First-principles data

- BaCdSiS4 (space group Ama2): r2SCAN+rVV10, harmonic, at constant volume constant-volume heat capacity at 298 K (r2SCAN, harmonic approximation) 154.7 J/(mol K)
- layered hexagonal MgMoN2: r2SCAN, harmonic, at constant volume constant-volume heat capacity at 298 K (r2SCAN, harmonic approximation) 67.2 J/(mol K)
- C49 TiSi2: r2SCAN, harmonic, at constant volume constant-volume heat capacity at 298 K (r2SCAN, harmonic approximation) 63.0 J/(mol K) [experimental value: TiSi2 (Fddd): heat capacity = 65.5 J/(mol K) (298.15 K)]
- S (space group P4/n, #85): r2SCAN+rVV10, harmonic, at constant volume constant-volume heat capacity at 298 K (r2SCAN, harmonic approximation) 21.6 J/(mol K) [experimental value: S (yellow, Fddd): heat capacity = 23.5 J/(mol K) (293 K)]
- CsMgI3 (space group P63/mmc): r2SCAN+rVV10, harmonic, at constant volume constant-volume heat capacity at 298 K (r2SCAN, harmonic approximation) 122.0 J/(mol K)
- Li2ScHO2 (space group P-3m1, #164), element: H: r2SCAN, harmonic, at constant volume constant-volume heat capacity at 298 K (r2SCAN, harmonic approximation) 106.8 J/(mol K)
- ZrCoBe (space group Cmcm, #63): r2SCAN, harmonic, at constant volume constant-volume heat capacity at 298 K (r2SCAN, harmonic approximation) 65.1 J/(mol K)
- K2BaO2 (space group P-3m1, #164): r2SCAN, harmonic, at constant volume constant-volume heat capacity at 298 K (r2SCAN, harmonic approximation) 116.5 J/(mol K)
- Nb4SiC2 (space group Cmcm, #63): r2SCAN, harmonic, at constant volume constant-volume heat capacity at 298 K (r2SCAN, harmonic approximation) 138.6 J/(mol K)
- DyGa2 (space group P6/mmm, #191), element: Ga: r2SCAN, harmonic, at constant volume constant-volume heat capacity at 298 K (r2SCAN, harmonic approximation) 71.4 J/(mol K)
- YNiIn (space group P-62m): r2SCAN, harmonic, at constant volume constant-volume heat capacity at 298 K (r2SCAN, harmonic approximation) 72.3 J/(mol K)
- BaAgIn4 (space group Cmcm, #63), element: In: r2SCAN, harmonic, at constant volume constant-volume heat capacity at 298 K (r2SCAN, harmonic approximation) 147.6 J/(mol K)
- Sc2AsTe (space group P6_3/mmc, #194): r2SCAN, harmonic, at constant volume constant-volume heat capacity at 298 K (r2SCAN, harmonic approximation) 94.0 J/(mol K)
- Ti3GaC4 (space group Pm-3m, #221): r2SCAN, harmonic, at constant volume constant-volume heat capacity at 298 K (r2SCAN, harmonic approximation) 146.4 J/(mol K)
- Al3BC (space group P63cm): r2SCAN, harmonic, at constant volume constant-volume heat capacity at 298 K (r2SCAN, harmonic approximation) 85.0 J/(mol K)
- Mo2SbS2 (space group P21/m): r2SCAN, harmonic, at constant volume constant-volume heat capacity at 298 K (r2SCAN, harmonic approximation) 110.0 J/(mol K)